half-Heusler YNiBi (F-43m), +2% biaxial strain in the (001) plane, other dimensions held | GW (G0W0@PBE) | calculated band-gap energy 0.41 eV
AgAlLiS4Tl (I-4) | LMBJ | calculated band-gap energy 1.78 eV
Bi2FeO8Sb (Cmmm) | HSE06 | calculated band-gap energy 0.00 eV
K4O10P2U (P42/nmc) | G0W0 with spin-orbit coupling | calculated band-gap energy 6.25 eV